Computed values

According to r²SCAN, ZnWN2 (zinc tungsten nitride) in P63/mmc (for T = 300 K) has a lattice thermal conductivity (a) of 22 W/(m K), a lattice thermal conductivity (b) of 22 W/(m K) and a lattice thermal conductivity (c) of 6.9 W/(m K). At the r²SCAN level, intermetallic CaMg2Al9 in R-3m shows a permittivity at 633 nm (ε1) of -26 and a permittivity at 633 nm (ε2) of 27. At the r2SCAN+rVV10 level, C8H17Cl4N3O4Sn in Ima2 shows a field gradient Vzz (Sn) of -2.34 ×10²¹ V/m² and a field gradient's asymmetry (Sn) of 0.51. At the LAK level, cubanite (CuFe2S3) in Pnma shows a formation energy of -0.64 eV/atom. According to r²SCAN, ZrTi2ZnN in P4/mmm has a site moments (Zr) of 0.07 μB and a site moments (Ti) of 0.26 μB. According to MACE-MPA-0 (machine-learned potential), MgZrSi2O7 in C2 (remark: without LO-TO splitting) has a highest zone-center phonon frequency of 1100 cm-1. According to r²SCAN, intermetallic Zn7Al6 in R-3m has a mean Bader charge (Zn) of -0.37 e and a mean Bader charge (Al) of 0.44 e. At the r2SCAN+U level, NaInNpBr6 (sodium indium neptunium bromide) in P-31c shows a quadrupole coupling size (In) of 2.87 MHz, a highest NQR line (In) of 0.478 MHz, a field gradient Vzz (Br) of 12.2 ×10²¹ V/m², a field gradient's asymmetry (Br) of 0.63, a quadrupole coupling size (Br) of 91.1 MHz and a highest NQR line (Br) of 48.5 MHz. At the HSE level, Na2BaSrP2 (sodium barium strontium phosphide) in P-4m2 shows a volume of 30.8 Å³/atom. At the HSE level, trigonal Bi2Ge2Te5 shows a calculated band gap of 0.98 eV. According to r2SCAN+rVV10, a-IGZO (Ga:In:Zn = 68:25:7) (remark: a learned potential made the glass) has a Cahill-Pohl minimum thermal conductivity at 300 K of 0.96 W/(m K), a Cahill-Pohl minimum thermal conductivity at high temperature of 1.1 W/(m K), a longitudinal speed of sound of 5.12 km/s and a transverse speed of sound of 2.68 km/s. According to HSE06 + spin-orbit coupling, the interface of AlSb with In0.6875Ga0.3125P0.3125Sb0.6875, (001) orientation, at the in-plane lattice constant of AlSb has a hole barrier from the first layer into the second of -0.346 eV and a calculated first layer's gap of 1.54 eV. At the r2SCAN+rVV10 level, (C6H6O2)(C10H2N4) in P-1 shows a hole mass (at 3° from a) of 1.9 m_e and a hole mass (at 5° from b) of 7.7 m_e. At the r2SCAN+rVV10 level, CsLiNpS3 (cesium lithium neptunium sulfide) in Cmcm shows an energy above hull of 0.0 meV/atom, a cohesive energy of 4.53 eV/atom, a density of 4.92 g/cm³ and a formation energy with spin-orbit coupling of -1.771 eV/atom. According to HSE06 + spin-orbit coupling, mobile holes (h⁺) in H3O8PRb2Se in Pc (remark: The holes are so heavy that they may hop rather than move in bands, which the calculation assumes) has a Seebeck coefficient at 900 K (doping 1e+18 per cm³) of 824 μV/K, a Seebeck coefficient at 900 K (doping 1e+19 per cm³) of 626 μV/K, a Seebeck coefficient at 900 K (doping 1e+20 per cm³) of 427 μV/K and a Seebeck coefficient at 900 K (doping 1e+21 per cm³) of 228 μV/K. According to GGA-PBEsol, CsBe4P3 (cesium beryllium phosphide) in P4/mmm (uniaxial strain ∥ [100]: +2%) has a lowest optical phonon at the zone centre (negative if imaginary) of 71.71 cm⁻¹. At the HSE level, VF3·3H2O in R3m shows a sizes of the largest moments within atomic spheres (V) of 1.53 μB. According to r²SCAN, Ag2Ga4Al3 in P-1 has a mean Bader charge (Ag) of -0.62 e, a mean Bader charge (Ga) of -0.36 e and a mean Bader charge (Al) of 0.89 e. According to r²SCAN, Ca2MgPt4Si3 (calcium magnesium platinum silicide) in P-4m2 has a states at the Fermi level per eV per atom of its element (Ca 3d) of 0.40, a states at the Fermi level per eV per atom of its element (Pt 5d) of 0.36 and a states at the Fermi level per eV per atom of its element (Si 3p) of 0.58. According to r2SCAN+U, CaFeLaO6Ta in Pc has a rms displacement at 298 K (O, a) of 0.086 Å, a rms displacement at 298 K (O, b) of 0.088 Å and a rms displacement at 298 K (O, c) of 0.088 Å. According to RPBE, the (0001) surface plane of ThRuGaH2 (thorium ruthenium gallium hydride) in P63/mmc has an adsorption energy of whole N2 in RPBE of -0.32 eV. According to dielectric-dependent PBE0, the B0.6Sc0.4O1.5–4H-SiC interface (remark: a learned potential made the glass) has a calculated insulator gap of 7.756 eV. According to r²SCAN, LiVOsSi (lithium vanadium osmium silicide) in F-43m has a formation energy of -0.52 eV/atom. At the GGA-PBEsol level, intermetallic IrAgCu2 in P4/mmm shows a volume of 13.4 Å³/atom. At the r2SCAN+rVV10 with HSE06 band edges level, the point defect Cu_i in F2NP in Cmc21 (Δμ at the growth limit of lowest defect ΔHf) shows a formation energy with Fermi level at valence band top (charge 0) of 3.79 eV and a formation energy with Fermi level at valence band top (charge -1) of 6.90 eV. According to r2SCAN+rVV10, LaBiS3 (lanthanum bismuth sulfide) in P21/m has a mean Bader basin volume (La) of 20.9 Å³, a mean Bader basin volume (Bi) of 22.4 Å³ and a mean Bader basin volume (S) of 28.5 Å³. According to r2SCAN+DMFT at 600 K with a fixed double counting, VRu3Si2 (vanadium ruthenium silicide) in P-3m1 (double counting: fixed, bands: r2scan, kelvin: 600) has a magnetic ions' share of the states at the poorer edge of the gap by DMFT, taken as 0 if there is no gap or a wide band sets it of 0.00 %. At the r2SCAN with HSE06 band edges level, the point defect N_O in Ba2C6CaN6O6 in R-3 (in equilibrium with the host's decomposition products) shows a formation energy with Fermi level in mid gap of 1.53 eV. At the r2SCAN+U level, Mg2Cr2O7 in C2/m shows a gap slope with pressure of 3.9 meV/GPa, a calculated gap slope with log volume of -0.49 eV, a calculated least direct gap slope with log volume of -0.96 eV, a log moment slope with log volume of 0.48 and a hydrostatic bulk modulus of 125 GPa. At the r²SCAN level, BaAl2Si2 (barium aluminum silicide) in I4/mmm shows an energy of the cheapest swap of two unlike atoms of 1.51 eV. According to r2SCAN+rVV10, K2TlTe2 (potassium thallium telluride) in Ibam has an interband ε2 (0.5 eV) of 4.4, an interband ε2 (0.75 eV) of 0.91, an interband ε2 (1 eV) of 0.01, an interband ε2 (1.25 eV) of 1.1, an interband ε2 (1.5 eV) of 4.5 and an interband ε2 (2 eV) of 4.2. According to r2SCAN+rVV10, CaClSeTl in R3m has a formation energy of -1.78 eV/atom.